Simulation summary

the ZnTe–CdS1−xSex (x = 0.75) heterointerface, pseudomorphic on ZnTe(001) was studied in HSE06 + SOC, where its electron barrier from the first layer into the second equals -1.36 eV, its hole barrier from the first layer into the second equals 0.872 eV, its calculated first layer's gap equals 1.99 eV and its calculated second layer's gap equals 1.50 eV.
CaSn0.75Ge0.25O3/PbTiO3 on SrTiO3(001) was studied in a dielectric-dependent hybrid + SOC (remark: this method failed a lab check: barrier for electrons), where its electron barrier from the first layer into the second equals -0.592 eV.
Within HSE06 + SOC, the GaP1−xSbx (x = 0.8125)–AlAs1−xSbx (x = 0.625) heterointerface, pseudomorphic on InP(110) is found to have an electron barrier from the first layer into the second of -0.037 eV, a hole barrier from the first layer into the second of 0.549 eV, a calculated first layer's gap of 0.768 eV and a calculated second layer's gap of 1.280 eV.
Within HSE06 + SOC, ZnSe0.375Te0.625/InP on InP(110) (remark: this method failed a lab check: barrier for electrons) is found to have an electron barrier from the first layer into the second of -0.642 eV.
the Si1−xGex (x = 0.6875)–Si1−xGex (x = 0.5) heterointerface, pseudomorphic on Si0.5Ge0.5(001) was studied in HSE06 + SOC, where its electron barrier from the first layer into the second equals -0.121 eV, its hole barrier from the first layer into the second equals 0.197 eV, its calculated first layer's gap equals 0.892 eV and its calculated second layer's gap equals 0.968 eV.
Within HSE06 + SOC, the GaSb–InxGa1−xSb (x = 0.4375) heterointerface, pseudomorphic on GaSb(001) is found to have an electron barrier from the first layer into the second of -0.123 eV, a hole barrier from the first layer into the second of -0.140 eV, a calculated first layer's gap of 0.589 eV and a calculated second layer's gap of 0.326 eV.
the LaAlxY1−xO3 (x = 0.5)–PbHfO3 heterointerface, pseudomorphic on PbHfO3(001) was studied in a dielectric-dependent hybrid + SOC (remark: this method failed a lab check: barrier for electrons), where its electron barrier from the first layer into the second equals -2.156 eV.
the InxGa1−xSb (x = 0.0625)–AlP1−xSbx (x = 0.875) heterointerface, pseudomorphic on GaSb(001) was studied in HSE06 + SOC, where its electron barrier from the first layer into the second equals 0.373 eV, its hole barrier from the first layer into the second equals 0.518 eV, its calculated first layer's gap equals 0.499 eV and its calculated second layer's gap equals 1.390 eV.